At the MACE-MPA-0 (machine-learned potential) level, TaTiCo2 in P21/m shows a unit-cell volume (Z = 2) of 110.2 Å³.

According to PET-OMAD-S (machine-learned potential), Al2ZnPt in P-3m1, #164 has a unit cell volume (Z = 1) of 69.98 Å³.

According to DFT (PBEsol), RhCo3Pt in R3m has a volume of the unit cell (hexagonal axes, 15 atoms) of 184.4 Å³ and a volume per atom of 12.29 Å³.

At the SevenNet-l3i5 (machine-learned potential) level, InAsO2 in R-3m, #166 shows a unit cell volume (hexagonal axes, 12 atoms) of 186.1 Å³.

According to DFT (PBEsol), PuOs2 in P63/mmc has a unit-cell volume (Z = 4) of 207.8 Å³ and a volume per atom of 17.32 Å³.

At the r2SCAN meta-GGA level, In4Te3 in Pnnm, #58 shows a volume of the conventional unit cell (Z = 4) of 929.3 Å³.

According to DFT (PBEsol), PdMn3Ti4 in P4/mmm, #123 has a unit-cell volume (8 atoms) of 106.5 Å³ and a volume per atom of 13.32 Å³.

According to MS2, HfGeO4 in Cmmm, #65 has a unit cell volume (Z = 2) of 131.8 Å³.